1. NbTeO5 (P1): r²SCAN + spin-orbit coupling r2SCAN gap with the coupling 2.48 eV